{"formula": "P-3m1 Rb2PtC2(10-10) on Pnma InSbS3(001)", "xc": "r2SCAN+rVV10 with HSE06 band edges", "valence offset (film less substrate) [eV]": 2.41, "conduction offset (film less substrate) [eV]": 1.74}